First-principles data

| Compound | Symmetry | Functional | Result |
|---|---|---|---|
| Ti3In2 | R-3m, no. 166 | PET-OMat-S (machine-learned potential) | cell volume (hexagonal axes) 286.9 Å³; number of formula units Z 3 |
| Li2SiO3 (lithium metasilicate) | Cmc2_1, no. 36 | vdW-DF3-opt2 | volume of the unit cell (24 atoms) 235.9 Å³; volume per atom 9.830 Å³ |
| Sc2Rh5Sb | Pbam, no. 55 | r2SCAN | unit cell volume 249.0 Å³; number of atoms in the cell 16 |
| BaSiBi2 | P2_1, no. 4 | r2SCAN | cell volume 557.1 Å³; number of formula units Z 4 |
| MgO | Pm-3m | r2SCAN | cell volume 18.06 Å³; number of formula units Z 1 |
| ZrSiC2 | P3m1, no. 156 | r2SCAN | unit cell volume 53.46 Å³; number of formula units Z 1; volume per atom 13.37 Å³ |
| CoCu5 | P-3m1, no. 164 | PBEsol | cell volume V (Z = 1) 67.09 Å³; volume per atom 11.18 Å³ |
| PbCdSnH2 | P3m1, no. 156 | PBEsol | unit cell volume (5 atoms) 93.21 Å³ |
| MgCuSn2Sb4 | I-4 | PBEsol | cell volume (Z = 6) 1513 Å³; volume per atom 31.53 Å³ |
| NaBr3 | P-1 | HSE06 | unit cell volume 287.8 Å³; number of formula units Z 2 |
| BeHgMgS3 | Imm2, no. 44 | PBEsol | cell volume V 243.5 Å³; number of formula units Z 2 |
| Sr2HfSnO6 | Fm-3m | r²SCAN+D3(BJ)-ATM | volume of the conventional unit cell 543.2 Å³; number of formula units Z 4; volume per atom 13.58 Å³ |
| tetragonal strontium disilicide | - | LDA | conventional cell volume 258.6 Å³; number of atoms in the cell 12 |
| SnSiGe2 | Imm2, no. 44 | r2SCAN | volume of the conventional unit cell 397.8 Å³; number of formula units Z 4 |
| LuMnO3 | P63cm | r2SCAN | unit cell volume (30 atoms) 358.5 Å³ |
| La3Ni2Ga3 | C2/m, no. 12 | r2SCAN | volume of the conventional unit cell (Z = 2) 357.0 Å³ |
| FeCoAl2 | Fm-3m | EAM (force field) | conventional cell volume (16 atoms) 210.8 Å³ |
| Y2Mg3N4 | P3m1 | r2SCAN | volume of the unit cell (Z = 1) 121.5 Å³ |
| Mg3HgTe4 | P-43m, no. 215 | r²SCAN+rVV10 | unit cell volume 269.4 Å³; number of formula units Z 1 |
| Ca2AgMg | Amm2 | PBEsol | unit cell volume 229.2 Å³; number of atoms in the cell 8 |
| Be3Al2Th3O12 | Ia-3d | r2SCAN | cell volume 1733 Å³; number of atoms in the cell 160 |
| Mg2ZrTiO6 | P2_1/c, no. 14 | rigid-ion Morse (force field) | cell volume V (20 atoms) 216.3 Å³ |
| Mo8Ni | I4/mmm, no. 139 | HSE06 | unit-cell volume (Z = 2) 269.0 Å³ |
| B2 CoGa | Pm-3m, no. 221 | r2SCAN | volume of the unit cell 23.00 Å³; number of formula units Z 1 |